{"formula": "ordered GaSe0.5S0.5", "sg": "Cm", "xc": "r2SCAN+D3(BJ)", "unit-cell volume [Å³]": 185.9, "number of atoms in the cell": 8}
{"formula": "NaPCO", "sg": "R3m", "xc": "SCAN", "unit-cell volume (hexagonal axes) [Å³]": 236.5, "number of atoms in the cell": 12}
{"formula": "Ba2HgIn2O6", "sg": "R-3m", "xc": "GGA-PBEsol", "unit-cell volume (hexagonal axes, Z = 3) [Å³]": 625.3}
{"formula": "TaNb3As4", "sg": "Cm", "xc": "GGA-PBEsol", "unit-cell volume (16 atoms) [Å³]": 274.4}
{"formula": "Ni5AsSe2", "sg": "I4/mmm", "xc": "r²SCAN", "unit-cell volume (Z = 2) [Å³]": 239.2}
{"formula": "C12H13N3S", "sg": "P-1", "xc": "r2SCAN+rVV10", "unit-cell volume (58 atoms) [Å³]": 548.1, "volume per atom [Å³]": 9.450}
{"formula": "Ta2CSb", "sg": "P6_3/mmc", "xc": "optB88-vdW", "unit-cell volume [Å³]": 129.2, "number of formula units Z": 2}
{"formula": "Sc8Se", "sg": "P-62m", "xc": "r²SCAN", "unit-cell volume (Z = 1) [Å³]": 210.2}
{"formula": "chalcopyrite InGaAs2", "xc": "r²SCAN", "unit-cell volume [Å³]": 407.2, "number of formula units Z": 4}
{"formula": "Th7Rh3", "sg": "P6_3mc", "xc": "r²SCAN", "unit-cell volume (Z = 2) [Å³]": 545.6}
{"formula": "AgGaSeTe", "sg": "R3m", "xc": "PBE+D3(BJ)", "unit-cell volume (hexagonal axes) [Å³]": 294.1, "number of atoms in the cell": 12}
{"formula": "HgS", "sg": "P4_2/mnm", "xc": "vdW-DF3-opt2", "unit-cell volume (8 atoms) [Å³]": 220.7, "volume per atom [Å³]": 27.59}
{"formula": "ZrTc4Ge2", "sg": "R-3m", "xc": "r²SCAN", "unit-cell volume (hexagonal axes, 21 atoms) [Å³]": 335.6}
{"formula": "AlMn", "sg": "Pm-3m", "xc": "RPBE", "remark": "not the ground state", "unit-cell volume (2 atoms) [Å³]": 28.37}
{"formula": "Ga11P9Se2S", "sg": "I2_12_12_1", "xc": "HSE", "unit-cell volume (Z = 4) [Å³]": 1959}
{"formula": "GeSi2C3", "sg": "P3m1", "xc": "MACE-MPA-0 (machine-learned potential)", "unit-cell volume (6 atoms) [Å³]": 66.68, "volume per atom [Å³]": 11.11}